First-principles data

Q: What does DFT (r2SCAN) give for rhombohedral Al4CdP4Se (R3m, No. 160)?
A: The maximum thickness-shear electromechanical coupling coefficient k² is 0.1 %, the maximum e31,f of a clamped film is 0.06 C m⁻² and the highest piezoelectric harvester figure of merit is 0 GPa.

Q: What does DFT (r2SCAN) give for tetracalcium phosphate (TetCP)?
A: The maximum thickness-shear electromechanical coupling coefficient k² is 0.9 %, the maximum e31,f of a clamped film is 0.23 C m⁻² and the highest piezoelectric harvester figure of merit is 0.55 GPa.